Calculations on Y8BTe4S3 (R-3m) with r²SCAN+rVV10 yield an ε″ (interband, 0.5 eV) of 25, an ε″ (interband, 0.75 eV) of 17, an ε″ (interband, 1 eV) of 14, an ε″ (interband, 1.25 eV) of 7.1, an ε″ (interband, 1.5 eV) of 8.3 and an ε″ (interband, 2 eV) of 8.9. Calculations on Mg2Zr2Zn15 (R-3m) with DFT-r2SCAN yield an ε″ (interband, 0.5 eV) of 57, an ε″ (interband, 0.75 eV) of 45, an ε″ (interband, 1 eV) of 35, an ε″ (interband, 1.25 eV) of 33, an ε″ (interband, 1.5 eV) of 31 and an ε″ (interband, 2 eV) of 28. With DFT-r2SCAN, we obtain for Sc4RhIr2Ga (R-3m) an ε″ (interband, 3 eV) of 8.7 and an ε″ (interband, 5 eV) of 13. With DFT-r2SCAN, we obtain for LaNi5Ge3 (Cmcm) an ε″ (interband, 0.5 eV) of 78, an ε″ (interband, 0.75 eV) of 53, an ε″ (interband, 1 eV) of 40, an ε″ (interband, 1.25 eV) of 30, an ε″ (interband, 1.5 eV) of 25 and an ε″ (interband, 2 eV) of 17. With DFT-r2SCAN, we obtain for Ca3Cu2Si3 (Cmcm) an ε″ (interband, 3 eV) of 8.4 and an ε″ (interband, 5 eV) of 7.0. Calculations on La2Ag3Au4 (Fmmm) with DFT-r2SCAN yield an ε″ (interband, 0.5 eV) of 87, an ε″ (interband, 0.75 eV) of 45, an ε″ (interband, 1 eV) of 31, an ε″ (interband, 1.25 eV) of 25, an ε″ (interband, 1.5 eV) of 19 and an ε″ (interband, 2 eV) of 13. Calculations on AgTeF6 (P-31c) with DFT-r2SCAN yield an ε″ (interband, 3 eV) of 0.00 and an ε″ (interband, 5 eV) of 0.47. With DFT-r2SCAN, we obtain for CaIrGe2 (Cmcm) an ε″ (interband, 3 eV) of 9.8 and an ε″ (interband, 5 eV) of 8.0. With DFT-r2SCAN, we obtain for Mg8PtGa2 (C2/m) an ε″ (interband, 0.5 eV) of 70, an ε″ (interband, 0.75 eV) of 40, an ε″ (interband, 1 eV) of 30, an ε″ (interband, 1.25 eV) of 40, an ε″ (interband, 1.5 eV) of 45 and an ε″ (interband, 2 eV) of 32. With DFT-r2SCAN, we obtain for Ir7Si (Fm-3m) an ε″ (interband, 3 eV) of 19 and an ε″ (interband, 5 eV) of 11. Calculations on Cu2InGa3 (P-4m2) with DFT-r2SCAN yield an ε″ (interband, 3 eV) of 8.5 and an ε″ (interband, 5 eV) of 4.6. With DFT-r2SCAN, we obtain for Ir5In7 (I4mm) an ε″ (interband, 3 eV) of 10 and an ε″ (interband, 5 eV) of 9.8. With DFT-r2SCAN, we obtain for Mg3Cu13 (P4mm) an ε″ (interband, 0.5 eV) of 186, an ε″ (interband, 0.75 eV) of 47, an ε″ (interband, 1 eV) of 17, an ε″ (interband, 1.25 eV) of 8.3, an ε″ (interband, 1.5 eV) of 4.6 and an ε″ (interband, 2 eV) of 4.2. Calculations on Sc3Rh4Sb (R-3m) with DFT-r2SCAN yield an ε″ (interband, 0.5 eV) of 49, an ε″ (interband, 0.75 eV) of 29, an ε″ (interband, 1 eV) of 35, an ε″ (interband, 1.25 eV) of 28, an ε″ (interband, 1.5 eV) of 17 and an ε″ (interband, 2 eV) of 14. Calculations on Sn3GeTe4 (P4/mmm) with r²SCAN+rVV10 yield an ε″ (interband, 3 eV) of 13 and an ε″ (interband, 5 eV) of 1.8. With DFT-r2SCAN, we obtain for Pd8CuIn2 (C2/m) an ε″ (interband, 3 eV) of 10 and an ε″ (interband, 5 eV) of 5.6.